Calculations on SrCdSbBr (R-3m) with r²SCAN+rVV10 yield an exfoliation energy per unit area of 14.2 meV Å⁻², an energy cost per atom of exfoliating a layer of 35 meV/atom, a depth of the monolayer valence band maximum below the vacuum level of 4.71 eV and an electron affinity of the monolayer of 3.83 eV.
Calculations on TeO2 (Pbca) with r²SCAN+rVV10 yield an exfoliation energy per unit area of 27.7 meV Å⁻², an energy cost per atom of exfoliating a layer of 69 meV/atom, a depth of the monolayer valence band maximum below the vacuum level of 6.19 eV and an electron affinity of the monolayer of 3.13 eV.
Calculations on HfS2 (P-3m1) with r²SCAN+rVV10 yield an exfoliation energy per unit area of 18.0 meV Å⁻², an energy cost per atom of exfoliating a layer of 68 meV/atom and a depth of the monolayer valence band maximum below the vacuum level of 6.70 eV.
Calculations on HgReO4 (P21/c) with r²SCAN+rVV10 yield an exfoliation energy per unit area of 36.1 meV Å⁻², an energy cost per atom of exfoliating a layer of 116 meV/atom and an E_exf (unrelaxed layer) of 44.3 meV Å⁻².